Simulation summary

When Sc2N (space group Fd-3m, No. 227) is calculated with r²SCAN+rVV10, the unit-cell volume (48 atoms) is 757.4 Å³.
When Sr2Sb2O7 weberite is calculated with r²SCAN, the conventional cell volume is 600.2 Å³ and the number of atoms in the cell is 44.
We ran r²SCAN on CdIr2Sn2 (space group P-3m1) and found that its volume of the conventional unit cell is 96.95 Å³ and its number of formula units Z is 1.
When NaCl-type CdSe is calculated with r²SCAN+rVV10, the volume of the conventional unit cell is 181.1 Å³ and the number of atoms in the cell is 8.
When Sn7Si5 (space group P3m1, No. 156) is calculated with GGA-PBEsol, the cell volume V (Z = 1) is 339.6 Å³.
When AlZr2N (space group P-3m1, No. 164) is calculated with r²SCAN+rVV10, the conventional cell volume is 65.36 Å³ and the number of atoms in the cell is 4.
We ran SevenNet-l3i5 (machine-learned potential) on FeAsSe (space group P21/c) and found that its cell volume V (12 atoms) is 191.7 Å³.
We ran GGA-PBE on Cd2VGe (space group P4/mmm, No. 123) and found that its volume of the unit cell (Z = 1) is 75.04 Å³.